Calculated properties

r²SCAN run on Rh3IrGe4 (space group Pm) finished: imaginary part of the interband dielectric function at 3 eV = 14, imaginary part of the interband dielectric function at 5 eV = 12
r²SCAN run on AgLaSi3Sr (space group #69) finished: imaginary part of the interband dielectric function at 3 eV = 15, imaginary part of the interband dielectric function at 5 eV = 8.0
r²SCAN run on Ga6LaMg (space group #25) finished: imaginary part of the interband dielectric function at 3 eV = 16, imaginary part of the interband dielectric function at 5 eV = 5.0
r2SCAN+rVV10 run on Ba3Bi4Mg2 (space group #12) finished: imaginary part of the interband dielectric function at 3 eV = 16, imaginary part of the interband dielectric function at 5 eV = 6.8
r²SCAN run on C6Nb5Ti (space group #12) finished: imaginary part of the interband dielectric function at 3 eV = 9.8, imaginary part of the interband dielectric function at 5 eV = 12
r²SCAN run on LaRhGa4 (space group Pmma) finished: imaginary part of the interband dielectric function at 3 eV = 15, imaginary part of the interband dielectric function at 5 eV = 9.0
r²SCAN run on NiScZr (space group #62) finished: imaginary part of the interband dielectric function at 0.5 eV = 51, imaginary part of the interband dielectric function at 0.75 eV = 29, imaginary part of the interband dielectric function at 1 eV = 26, imaginary part of the interband dielectric function at 1.25 eV = 28, imaginary part of the interband dielectric function at 1.5 eV = 25, imaginary part of the interband dielectric function at 2 eV = 17
r²SCAN run on Ni3RuSi4 (space group #6) finished: imaginary part of the interband dielectric function at 3 eV = 14, imaginary part of the interband dielectric function at 5 eV = 14
r²SCAN run on HoLi3Sb2 (space group #164) finished: imaginary part of the interband dielectric function at 3 eV = 14, imaginary part of the interband dielectric function at 5 eV = 11
r²SCAN run on LaScMg2 (space group P4/mmm) finished: imaginary part of the interband dielectric function at 0.5 eV = 55, imaginary part of the interband dielectric function at 0.75 eV = 44, imaginary part of the interband dielectric function at 1 eV = 39, imaginary part of the interband dielectric function at 1.25 eV = 27, imaginary part of the interband dielectric function at 1.5 eV = 24, imaginary part of the interband dielectric function at 2 eV = 18
r²SCAN run on La2SnSi2 (space group P4/mbm) finished: imaginary part of the interband dielectric function at 0.5 eV = 46, imaginary part of the interband dielectric function at 0.75 eV = 34, imaginary part of the interband dielectric function at 1 eV = 39, imaginary part of the interband dielectric function at 1.25 eV = 35, imaginary part of the interband dielectric function at 1.5 eV = 33, imaginary part of the interband dielectric function at 2 eV = 21
r²SCAN run on Al3BaCu2 (space group #191) finished: imaginary part of the interband dielectric function at 3 eV = 12, imaginary part of the interband dielectric function at 5 eV = 6.6
r²SCAN run on BaPd3Sn2 (space group #183) finished: imaginary part of the interband dielectric function at 3 eV = 7.6, imaginary part of the interband dielectric function at 5 eV = 7.6
r²SCAN run on CuZnIn2 (space group Amm2) finished: imaginary part of the interband dielectric function at 3 eV = 7.4, imaginary part of the interband dielectric function at 5 eV = 2.6
r²SCAN run on RuTc3 (space group #194) finished: imaginary part of the interband dielectric function at 0.5 eV = 118, imaginary part of the interband dielectric function at 0.75 eV = 61, imaginary part of the interband dielectric function at 1 eV = 42, imaginary part of the interband dielectric function at 1.25 eV = 36, imaginary part of the interband dielectric function at 1.5 eV = 31, imaginary part of the interband dielectric function at 2 eV = 34
r²SCAN run on Ir2NiW (space group #47) finished: imaginary part of the interband dielectric function at 0.5 eV = 84, imaginary part of the interband dielectric function at 0.75 eV = 51, imaginary part of the interband dielectric function at 1 eV = 37, imaginary part of the interband dielectric function at 1.25 eV = 32, imaginary part of the interband dielectric function at 1.5 eV = 35, imaginary part of the interband dielectric function at 2 eV = 37
r²SCAN run on La2PtAg (space group P21/m) finished: imaginary part of the interband dielectric function at 0.5 eV = 66, imaginary part of the interband dielectric function at 0.75 eV = 38, imaginary part of the interband dielectric function at 1 eV = 31, imaginary part of the interband dielectric function at 1.25 eV = 22, imaginary part of the interband dielectric function at 1.5 eV = 17, imaginary part of the interband dielectric function at 2 eV = 10
r²SCAN run on Rh4Sn5 (space group Fmmm) finished: imaginary part of the interband dielectric function at 3 eV = 13, imaginary part of the interband dielectric function at 5 eV = 10
r²SCAN run on Ca2Pt2Bi (space group C2/c) finished: imaginary part of the interband dielectric function at 3 eV = 11, imaginary part of the interband dielectric function at 5 eV = 7.1
r²SCAN run on BiIn2Pd6 (space group #189) finished: imaginary part of the interband dielectric function at 3 eV = 8.9, imaginary part of the interband dielectric function at 5 eV = 6.3
r²SCAN run on Fe2GaPt (space group #123) finished: imaginary part of the interband dielectric function at 0.5 eV = 35, imaginary part of the interband dielectric function at 0.75 eV = 49, imaginary part of the interband dielectric function at 1 eV = 45, imaginary part of the interband dielectric function at 1.25 eV = 33, imaginary part of the interband dielectric function at 1.5 eV = 27, imaginary part of the interband dielectric function at 2 eV = 19
r²SCAN run on AlAu4BaMg2 (space group #166) finished: imaginary part of the interband dielectric function at 0.5 eV = 78, imaginary part of the interband dielectric function at 0.75 eV = 43, imaginary part of the interband dielectric function at 1 eV = 28, imaginary part of the interband dielectric function at 1.25 eV = 22, imaginary part of the interband dielectric function at 1.5 eV = 24, imaginary part of the interband dielectric function at 2 eV = 21
r²SCAN run on RhPdCuAl (space group F-43m) finished: imaginary part of the interband dielectric function at 3 eV = 11, imaginary part of the interband dielectric function at 5 eV = 4.8
r²SCAN run on trigonal BaSi2 finished: imaginary part of the interband dielectric function at 3 eV = 12, imaginary part of the interband dielectric function at 5 eV = 10